Simulation summary

Task: estimate the r2SCAN+U result for rhombohedral CrIn2O6Sc [R3, #146].
Answer: theoretical non-polar reference's band gap 2.26 eV